Computed values

Task: estimate the AM05 result for strontium in Fm-3m.
Answer: incompressibility 12 GPa
When it is measured, the bulk modulus is 11.6 GPa (300 K).

Q: What does DFT-r2SCAN give for CdCr2SeS3 in Imm2?
A: The cell volume per atom is 20.2 Å^3/atom.

Q: What does DFT-r2SCAN give for Sn3GeSe4 in R3m?
A: The cell volume per atom is 27.1 Å^3/atom.

Task: estimate the DFT-HSE06 result for the magnesium-zirconium pair (MgAl–ZrAl) in α-alumina in R-3c.
Answer: binding energy Eb for (Mg(Al)–Zr(Al))^{+} from Mg(Al)^{0} + Zr(Al)^{+} (positive means attraction) 0.26 eV, binding energy Eb for (Mg(Al)–Zr(Al))^{0} from Mg(Al)^{-} + Zr(Al)^{+} (positive means attraction) 0.57 eV, binding energy Eb for (Mg(Al)–Zr(Al))^{-} from Mg(Al)^{-} + Zr(Al)^{0} (positive means attraction) 0.14 eV and binding energy Eb for (Mg(Al)–Zr(Al))^{2-} from Mg(Al)^{-} + Zr(Al)^{-} (positive means attraction) -0.41 eV

Q: What does DFT-r2SCAN give for GeIrTe in P2_1/c?
A: The ratio of bulk modulus to shear modulus is 1.51, the longitudinal elastic wave velocity (vl) is 4.84 km s⁻¹, the transverse sound velocity is 2.87 km s⁻¹, the mean sound velocity vm is 3.18 km s⁻¹, the T_Debye is 347 K and the κL,min is 0.79 W m⁻¹ K⁻¹.

Task: estimate the DFT-r2SCAN result for Ga8SbAs7 in F-43m.
Answer: phonon-induced slope of Eg(T) at 300 K without thermal expansion -0.23 meV/K, band gap ZPR at fixed lattice parameters -30 meV and electron-phonon renormalization of the band gap at 300 K (fixed lattice) -81 meV

Q: What does DFT-r2SCAN give for FeCoGa2 in P4/mmm?
A: The normalized volume derivative of the magnetic moment, (V/M)(dM/dV) is 1.36 and the bulk modulus −V(∂P/∂V) is 160 GPa.

Q: What does r2SCAN+U give for CrSnF4 in C2/c?
A: The electron density-of-states effective mass is 0.73 m0, the conduction band effective density of states Nc at 300 K is 1.5e+19 cm⁻³, the energy separation to the next conduction band of the same spin is 0.10 eV, the effective mass of holes is 15 m0, the valence-band density-of-states effective mass is 11 m0 and the VB effective density of states at 300 K is 8.6e+20 cm⁻³.

Task: estimate the DFT-r2SCAN result for YSeS in P21/c.
Answer: real permittivity ε′ at 633 nm 6.9 and Im(ε) at 633 nm 18

Q: What does r2SCAN with HSE06 band edges give for V5Si3 in contact with Ga2AsSb(110) (remark: this method failed its lab check)?
A: The Schottky barrier height for electrons is 0.02 eV and the Schottky barrier height for holes is 0.39 eV.

Q: What does DFT-r2SCAN give for Sc2PdGa3 in Fmmm?
A: The enthalpy of formation is -0.77 eV per atom.

Q: What does DFT-r2SCAN give for Sc5Ni2Te2 in Pnma?
A: The magnetic moment is 0.00 μB per atom.

Task: estimate the DFT-r2SCAN result for Heusler Ni2MnSb.
Answer: Ni spin moment magnitude (with SOC) 0.19 μB, Mn spin moment magnitude (with SOC) 3.86 μB and net spin moment with SOC 4.30 μB per formula unit

Q: What does r2SCAN with HSE06 band edges give for Al2O3 with a crystalline TaWC2 metal gate, interfacial oxygen 7 nm⁻² (remark: a learned potential made the glass; doubtful)?
A: The Schottky barrier height for holes is 3.914 eV.

Q: What does r2SCAN+rVV10 with HSE06 band edges give for the I4_1/amd YPO4(110)/Pbcm CaNb2O4(010) heterojunction?
A: The valence band offset of the film with respect to the substrate is -6.70 eV and the conduction band offset of the film with respect to the substrate is -0.92 eV.

Q: What does r2SCAN with HSE06 band edges give for interstitial H in Cu2GaAlO4 in P-3m1?
A: The (-/0) CTL above the VBM is 2.38 eV and the (-/0) CTL below the CBM is 0.51 eV.

Q: What does DFT-r2SCAN give for Pd5InSn in P4/mmm?
A: The unscreened Drude plasma energy is 5.25 eV, the minimum Drude plasma frequency over polarization directions is 5.10 eV, the plasmonic quality factor −ε1/ε2 at 633 nm is 0.62, the absorptance averaged over the solar spectrum in the opaque limit is 35 %, the T_vis of a 10 nm film is 25 % and the width of the hyperbolic frequency range is 0.00 eV.

Q: What does DFT-PBEsol give for LaFeO3 in Pm-3m?
A: The theoretical density is 7.303 g cm⁻³, the mean distance to the closest neighbouring atom is 2.061 angstrom, the lattice constant a is 3.808 angstrom and the mean Fe–neighbor distance (6 nearest neighbors) is 1.904 angstrom.
As measured, LaFeO3 (orthorhombic perovskite, Pbnm, Pnma) has a density of 6.705 g/cm³ (powder, XRD Rietveld refinement).

Q: What does a learned potential give for non-crystalline gallium-antimony-tellurium-selenium (7 at.% Ga, 17 at.% Sb, 15.2 at.% Te and 60.8 at.% Se)?
A: The mass per unit volume is 5.039 g cm⁻³ and the atomic number density is 32.632 atoms/nm³.

Task: estimate the rMS-RPBEl result for MgCd3SeTe3 in P3m1 (-1.5% [11-20] uniaxial strain).
Answer: energy difference ΔE with respect to the unstrained lattice 0.951 meV/atom and uniaxial stress (+ tensile, − compressive) -0.549 GPa

Task: estimate the r2SCAN+U result for bismuth nickelate in R3.
Answer: elastic tensor component C15 -5.3 GPa

Q: What does PET-OMat-S (machine-learned potential) give for RuCo3Ni3 in R3m?
A: The elastic stiffness constant C44 is 90.47 GPa, the Hill-averaged Poisson ratio is 0.268, the polycrystalline longitudinal sound velocity is 5.864 km s⁻¹, the polycrystalline shear wave velocity is 3.301 km s⁻¹ and the Debye temperature derived from elastic moduli is 485.8 K.

Q: What does r2SCAN+SOC give for Sr2PtLi in R3m (lattice fixed to that of Sr2PtZn)?
A: The theoretical Eg is 0.00 eV.

Task: estimate the r2SCAN+rVV10 result for Fm-3m LaBi(100) on Cmcm CsCuO(010) (remark: this method failed a lab check: work of separation).
Answer: ideal work of separation 0.65 J/m^2